Calculated properties

r²SCAN+rVV10 predicts that monoclinic Ho2K3ScTe6 (C2/m, monoclinic) has a first-neighbor distance r(Sc–Te) of 2.97 Å, a first-neighbor distance r(Ho–Te) of 3.07 Å and a first-neighbor distance r(K–Te) of 3.44 Å.

r2SCAN gives cubic CaCu3Ga2O12Ta2 (Pn-3, cubic) a first-neighbor distance r(Cu–O) of 1.97 Å, a first-neighbor distance r(Ga–O) of 1.98 Å, a first-neighbor distance r(Ta–O) of 1.99 Å and a first-neighbor distance r(Ca–O) of 2.62 Å.

r²SCAN+rVV10 predicts that rhombohedral Cl2SeSn2 (R-3m, rhombohedral) has a first-neighbor distance r(Sn–Cl) of 2.85 Å and a first-neighbor distance r(Sn–Se) of 3.01 Å.

r²SCAN+rVV10 gives tetragonal CuIn2MnTe4 (I-42m, tetragonal) a first-neighbor distance r(Cu–Te) of 2.58 Å, a first-neighbor distance r(Mn–Te) of 2.70 Å and a first-neighbor distance r(In–Te) of 2.87 Å.

r2SCAN gives rhombohedral AsSc2Se (R3m, rhombohedral) a first-neighbor distance r(Sc–As) of 2.65 Å and a first-neighbor distance r(Sc–Se) of 2.81 Å.

r2SCAN predicts that SrPt(BO3)2 (R-3) has a first-neighbor distance r(B–O) of 1.38 Å, a first-neighbor distance r(Pt–O) of 2.01 Å and a first-neighbor distance r(Sr–O) of 2.51 Å.

r²SCAN+U gives tetragonal F6Fr2NaNi (I4/mmm, tetragonal) a first-neighbor distance r(Ni–F) of 1.83 Å, a first-neighbor distance r(Na–F) of 2.31 Å and a first-neighbor distance r(Fr–F) of 3.13 Å.

r2SCAN gives monoclinic BiPd8Sn2 (C2/m, monoclinic) a first-neighbor distance r(Pd–Sn) of 2.66 Å and a first-neighbor distance r(Pd–Bi) of 2.77 Å.

r2SCAN gives Cs5Np2F12 (C2/m) a first-neighbor distance r(Np–F) of 2.28 Å and a first-neighbor distance r(Cs–F) of 2.78 Å.

r²SCAN+rVV10 gives Cs2TiCl2F4 (C2/m) a first-neighbor distance r(Ti–F) of 1.86 Å, a first-neighbor distance r(Ti–Cl) of 2.38 Å and a first-neighbor distance r(Cs–F) of 3.17 Å.

r2SCAN gives monoclinic Ca3Cu4Zn2 (C2/m, monoclinic) a Cu–Cu nearest-neighbor distance of 2.49 Å, a first-neighbor distance r(Cu–Zn) of 2.50 Å and a first-neighbor distance r(Ca–Cu) of 2.92 Å.

r2SCAN gives orthorhombic FeMn5 (Cmmm, orthorhombic) a first-neighbor distance r(Mn–Fe) of 2.54 Å and a Mn–Mn nearest-neighbor distance of 2.55 Å.

r2SCAN gives tetragonal PPd5V (P4/mmm, tetragonal) a first-neighbor distance r(Pd–P) of 2.42 Å and a first-neighbor distance r(V–Pd) of 2.76 Å.

r2SCAN predicts that Mn5FeCo4 (P4/mmm) has a first-neighbor distance r(Mn–Co) of 2.44 Å and a first-neighbor distance r(Mn–Fe) of 2.54 Å.

r²SCAN+rVV10 gives monoclinic Pu2Rb3Se6Zr (C2/m, monoclinic) a first-neighbor distance r(Zr–Se) of 2.75 Å, a first-neighbor distance r(Pu–Se) of 2.94 Å and a first-neighbor distance r(Rb–Se) of 3.35 Å.

r2SCAN gives tetragonal AlIr3La2Si4 (P-4m2, tetragonal) a first-neighbor distance r(Ir–Si) of 2.43 Å, a first-neighbor distance r(Al–Si) of 2.55 Å and a first-neighbor distance r(La–Si) of 3.20 Å.

r2SCAN predicts that rhombohedral Ga2Li3 (R-3m, rhombohedral) has a first-neighbor distance r(Li–Ga) of 2.65 Å and a Li–Li nearest-neighbor distance of 2.65 Å.

r²SCAN+rVV10 gives tetragonal AcNaSe2 (I4_1/amd, tetragonal) a first-neighbor distance r(Ac–Se) of 3.09 Å and a first-neighbor distance r(Na–Se) of 3.09 Å.

r2SCAN gives cubic Fe3Rh (Fm-3m, cubic) a Fe–Fe nearest-neighbor distance of 2.54 Å and a first-neighbor distance r(Fe–Rh) of 2.54 Å.

r²SCAN+U gives rhombohedral BaC2MnO6 (R-3, rhombohedral) a first-neighbor distance r(C–O) of 1.29 Å, a first-neighbor distance r(Mn–O) of 2.16 Å and a first-neighbor distance r(Ba–O) of 2.78 Å.

r2SCAN predicts that orthorhombic Rh3Si5Y2 (Ibam, orthorhombic) has a first-neighbor distance r(Rh–Si) of 2.33 Å and a first-neighbor distance r(Y–Si) of 2.96 Å.

r2SCAN gives tetragonal Mn2Ta3Ti (P4/mmm, tetragonal) a first-neighbor distance r(Ta–Mn) of 2.63 Å and a first-neighbor distance r(Ti–Ta) of 2.84 Å.

r²SCAN+rVV10 gives (NH4)2CO3·H2O (Pnma) a first-neighbor distance r(H–O) of 0.98 Å, a first-neighbor distance r(H–N) of 1.04 Å and a first-neighbor distance r(C–O) of 1.29 Å.

r2SCAN predicts that trigonal NTi2 (P-31m, trigonal) has a first-neighbor distance r(Ti–N) of 2.08 Å.